Computed values

SrBi3 (space group Pm-3n) / PBE / formation energy: -0.27 eV per atom
BaMgSbAs (space group P4/nmm) / r2SCAN / formation energy: -1.04 eV per atom
L12 Pt3Ag (space group Pm-3m) / MACE-MPA-0 (machine-learned potential) / formation energy: 0.06 eV per atom
CFKO3Zn (space group P-6c2) / r2SCAN / formation energy: -2.01 eV per atom
O8RbS2Ti (space group C2/m) / r2SCAN / formation energy: -2.01 eV per atom
Be7Ni16Ta6 (space group Fm-3m) / r2SCAN / formation energy: -0.39 eV per atom
CaCrF6 (space group R-3) / r2SCAN+U / formation energy: -3.27 eV per atom
Cl6K2Ni (space group P-3m1) / r2SCAN+rVV10 / formation energy: -1.42 eV per atom
HLi2Zn (space group R-3m) / r2SCAN / formation energy: -0.24 eV per atom
AlGaN2 (space group R-3m) / PBE (remark: doubtful: it includes the strain energy of another functional's geometry) / formation energy: -0.55 eV per atom
Li3FeN2 (space group Pm) / r2SCAN / formation energy: -0.49 eV per atom
Al2AsGaSb2 (space group Cm) / LDA (remark: doubtful: it includes the strain energy of another functional's geometry) / formation energy: -0.22 eV per atom
Cs2P4S11 (space group C2) / r2SCAN+rVV10 / formation energy: -0.57 eV per atom
Cs2F6Hf (space group P-3m1) / r2SCAN+rVV10 / formation energy: -3.76 eV per atom
F3KSn (space group P-1) / r2SCAN / formation energy: -2.71 eV per atom
FeRbSe2 (space group I-4m2) / r2SCAN+rVV10 / formation energy: -0.85 eV per atom